{"compound": "Fe4Sr2Ba2O9", "space_group": "P4/mmm, No. 123", "system": "transition: Néel", "method": "PBE force theorem, Monte Carlo", "Néel temperature from the magnetic force theorem [K]": 877}